Computed values

| Crystal | Symmetry | Method | Drude plasma energy ħΩ_p [eV] | rms Fermi velocity ⟨v_F²⟩^(1/2) [×10⁵ m/s] | ρ·λ [×10⁻¹⁶ Ω m²] | Smallest intraband plasma frequency [eV] | Maximum plasma frequency [eV] | Product of resistivity and electron mean free path along the most favourable axis [×10⁻¹⁶ Ω m²] |
|---|---|---|---|---|---|---|---|---|
| TiMn3P2 | C2/m | DFT-r2SCAN | 1.85 | 1.98 | 30.9 | 1.61 | 2.19 | 22.7 |